Computed values

According to DFT (r2SCAN), Cr2MnAl in Immm (remark: elastically unstable) has a density of 5.55 g/cm³.
At the DFT (r2SCAN) level, Ba2In2Ge2As in C2/m shows a nearest neighbours (In–As) of 2.67 Å, a nearest neighbours (Ge–Ge) of 2.72 Å and a nearest neighbours (Ba–As) of 3.19 Å.
At the EAM (force field) level, hexagonal Mg2NiAl in P6_3/mmc shows a volume of 19.0 Å³/atom.
At the DFT (r2SCAN) level, orthorhombic In2AlN3 in Cmc2_1 (at 300 K) shows a frequency below which heat is carried in 100 nm grains (50%) of 99 cm-1 and a frequency below which heat is carried in 100 nm grains (90%) of 174 cm-1.
According to r²SCAN+rVV10, cubic PuTe in Fm-3m has a band centre from the Fermi level (filled shells, Te 5p) of -3.77 eV.
At the r²SCAN+U level, trigonal LaCr(PO4)2 in P-3 shows a bulk over shear modulus of 1.20, a longitudinal sound speed of 5.88 km/s, a transverse sound speed of 3.70 km/s, a mean sound speed of 4.07 km/s, a Debye temperature of 530 K and a minimum lattice thermal conductivity of 1.4 W/(m K).
According to r²SCAN+rVV10 with HSE06 band edges, a Br vacancy in monoclinic Rb3Sb2Br9 in P2_1/c (site 4e at 0.18 0.7 0.61) has a zero phonon line (electron capture at charge +1) of 1.39 eV and a classical barrier to nonradiative capture (electron capture at charge +1) of 0.05 eV.
At the r²SCAN+U level, tetragonal MnRhO4 in I4_1md shows a mean Bader basin volume (Mn) of 6.7 Å³, a mean Bader basin volume (Rh) of 10.5 Å³ and a mean Bader basin volume (O) of 10.5 Å³.
At the DFT (PBEsol) level, orthorhombic BeHgZnS3 in Imm2 (+0.75% biaxial strain in the (100) plane) shows a volume of 19.3 Å³/atom.
According to DFT (PBEsol), rhombohedral Mg2SeTe in R3m (-1.2% biaxial strain in the (0001) plane) has an energy relative to the unstrained cell of 1.932 meV/atom and a mean in-plane stress, positive in tension of -0.870 GPa.
At the r²SCAN shifted to the HSE06 gap level, monoclinic Rb2PuO2F4 in C2/m shows a refractive index at long wavelengths of 1.60, an electronic permittivity of 2.55, a refractive index at 589 nm of 1.61, a birefringence at long wavelengths of 0.210, a birefringence at 589 nm of 0.219 and a Abbe number of 55.
According to r²SCAN+rVV10, monoclinic GeSiS3 in P2_1/c (at 600 K) has a frequency below which heat is carried in 100 nm grains (50%) of 39 cm-1 and a frequency below which heat is carried in 100 nm grains (90%) of 390 cm-1.
According to DFT (r2SCAN), MgNi4Zn8 in I4/mmm has a unscreened plasma energy of free electrons of 6.43 eV, a least unscreened plasma energy over polarisations of 4.85 eV, a lowest plasmon of 12.88 eV, a plasmonic quality −ε1/ε2 at 633 nm of 0.13, a sunlight absorbed by an opaque piece of 35 % and a daylight through a 10 nm film of 29 %.
According to PBEsol+DMFT, orthorhombic NiAgCu6 in Pmm2 (-1% biaxial strain in the (010) plane) has a computed band gap of 0.00 eV.
At the DFT (r2SCAN) level, trigonal Ac2ONF in P3m1 shows a quadrupole coupling size (N) of 0.229 MHz, a highest NQR line (N) of 0.171 MHz, a field gradient Vzz (F) of -0.56 ×10²¹ V/m² and a field gradient's asymmetry (F) of 0.00.
At the r²SCAN+rVV10 level, the (010) surface of (H3O)Al(H5O2)F5·2H2O in Pc (ending in AlF4 over 6 H) shows a surface energy of 0.41 J/m2.
At the DFT (r2SCAN) level, tetragonal CsIr8Zn2Al4As2 in P4/mmm shows a bulk modulus of 96 GPa.
At the DFT (r2SCAN) level, cubic KYRuH6 in F-43m shows an electron density of states mass of 1.6 m_e, an effective density of conduction states at 300 K of 5.3e+19 per cm³, a distance to the next conduction band of 0.73 eV, a hole mass of 33 m_e, a hole density of states mass of 38 m_e and an effective density of valence states at 300 K of 5.8e+21 per cm³.
According to DFT (r2SCAN), BaPtTaO6 in P312 has a states at the Fermi level of 0.15 per eV per atom.
According to hybrid DFT (HSE06), Ni on Cd's site in Cd3BeS4 in P-43m has a transition level above valence band (0/-1) of 2.31 eV and a transition level below conduction band (0/-1) of 0.44 eV.
At the r²SCAN with HSE06 band edges level, an Al vacancy in trigonal AlSnSbO6 in P-31c (remark: further charges may be stable) shows a zero phonon line (electron capture at charge 0) of 1.92 eV, a relaxation energy (electron capture at charge 0) of 0.60 eV, a mean phonon energy (electron capture at charge 0) of 62 meV, a lower bound on the Huang Rhys factor (electron capture at charge 0) of 9.7, a classical barrier to nonradiative capture (electron capture at charge 0) of 0.72 eV and an emission peak if radiative (electron capture at charge 0) of 1.32 eV.
According to PBEsol+SOC, MnRu5Ga4 in P4/mmm has a density of states within about 0.2 eV of the Fermi level of 0.740 states/eV per atom, a largest spin moment on one atom of 2.588 μB and a largest orbital moment on one atom, in size of 0.025 μB.
At the DFT (PBEsol) level, tetragonal Ir2CdGa in P4/mmm shows a lowest optical phonon at the zone centre (negative if imaginary) of 90.55 cm⁻¹.
At the r²SCAN + SOC level, NiPdAg in P4/nmm shows an orbital moments (spins along c, Ni) of 0.052 μB and an orbital moments (spins along a, Ni) of 0.056 μB.
According to r²SCAN+rVV10 with HSE06 band edges, Se on Sb's site in ScSbSe3 in P21/m has a transition level above valence band (0/-1) of 0.03 eV, a transition level below conduction band (0/-1) of 1.10 eV, a transition level above valence band (-1/-3) of 0.19 eV and a transition level below conduction band (-1/-3) of 0.94 eV.
According to HSE06+D3, trigonal Se in P3221 has a static dielectric constant of 11.5. In experiments on it, the static permittivity is 8.5 (hexagonal (grey, metallic), at 3.3 cm wavelength).
At the DFT (PBEsol) level, monoclinic Ag4ZnIn2 in C2/m shows a volume of 18.7 Å³/atom.
According to r²SCAN+rVV10, monoclinic Rb3LaBi2S6 in C2/m has an electron mass (at 3° from a) of 0.57 m_e, an electron mass (along b) of 0.64 m_e and an electron mass (at 3° from the normal to the ab plane) of 6.2 m_e.
According to HSE06 + SOC, hole transport in orthorhombic SiAsSe in Pnna has a Seebeck coefficient at 900 K (doping 1e+18 per cm³) of 762 μV/K, a Seebeck coefficient at 900 K (doping 1e+19 per cm³) of 564 μV/K, a Seebeck coefficient at 900 K (doping 1e+20 per cm³) of 366 μV/K and a Seebeck coefficient at 900 K (doping 1e+21 per cm³) of 169 μV/K.
At the DFT (r2SCAN) level, hexagonal Mg3PtAl3Si2 in P-62m shows a quadrupole coupling size (Al) of 3.73 MHz, a highest NQR line (Al) of 1.08 MHz and a field gradient's asymmetry (Si) of 0.00.
According to a learned potential, on slabs that it relaxed and DFT didn't, monoclinic MgSi24As28 in C2/m has a mean surface energy of the equilibrium shape, from slabs that a learned potential relaxed and DFT didn't of 0.43 J/m², a share of the equilibrium shape on its main form of face, from slabs that a learned potential relaxed and DFT didn't of 33 %, a flatness of the equilibrium shape, from slabs that a learned potential relaxed and DFT didn't of 1.67, an elongation of the equilibrium shape, from slabs that a learned potential relaxed and DFT didn't of 2.5 and a sphericity of the equilibrium shape, from slabs that a learned potential relaxed and DFT didn't of 0.72.
According to DFT (r2SCAN), a TiSi2 contact on Si(001), with Au segregated at the interface has an interface energy of 1.35 J/m².